Calculated properties

When CdIn2S4 (Fd-3m) is measured, the smallest direct gap is 2.47 eV (300 K, photovoltaic effect). We ran HSE06 on CdIn2S4 [Fd-3m] and found that its computed Eg^dir is 2.43 eV. We ran r²SCAN+D3(BJ) on a freestanding sheet of HfSnS2Se2 [P2/m] (2 monolayers) and found that its cleavage energy is 0.31 J/m2. We ran PBEsol on NbCu2Ir [P4/mmm] and found that its density of states within about 0.2 eV of the Fermi energy is 0.954 states/eV per atom, its mean Fermi speed is 3.436 10⁵ m/s, its modulus of rigidity (Hill average) is 52.58 GPa, its Young's modulus E in the Hill approximation is 146.0 GPa, its C11 is 295.4 GPa and its C12 is 232.5 GPa. When CoSbS (pararammelsbergite type, Pbca) is measured, the band gap is 0.5 eV (thermal gap, from data above 600 K, resistivity vs temperature). When CoSbS [P2_13] is calculated with HSE06, the computed largest gap near EF is 1.444 eV and the computed highest occupied to lowest unoccupied eigenvalue gap is 1.444 eV. When a freestanding sheet of WTe2 (bilayer, one layer rotated by 180°, Te at the hollow site) is calculated with HSE06, the computed minimum direct band gap is 1.630 eV. When Sc2IrPd [Fm-3m] is calculated with r2SCAN, the V/N is 17.1 Å³/atom. When CdAl2GeN4 [Pmn2_1] is calculated with r2SCAN, the V/N is 11.7 Å³/atom. We ran r²SCAN+rVV10 on Ac2ThO4Br2 [P-3m1] and found that its formation energy is -3.50 eV per atom. We ran r²SCAN+U on LaGdFe2O6 [Pmn2_1] and found that its density is 7.03 g/cc. We ran r2SCAN on Rb3NaF4 [R-3m] and found that its magnetic moment per atom is 0.00 μB/atom. We ran r2SCAN on Cs2BeTi3O8 [P-4m2] and found that its density is 3.33 g/cc, its energy above the convex hull of competing phases is 43 meV per atom and its cohesive energy Ec is 5.97 eV per atom. When Li7(CN2)3(N3) [P-1] is calculated with the Bethe-Salpeter equation (on r²SCAN's bands), the BSE-calculated electron–hole binding energy of the lowest-lying spin-singlet exciton is 2.839 eV, the first bright exciton energy above S1 is 1872 meV, the total oscillator strength f_tot of the first bright exciton is 0.14 per nm³, the first bright exciton's oscillator strength in its most strongly absorbed polarisation is 0.4 per nm³ and the singlet–triplet energy gap ΔEST is 975.4 meV.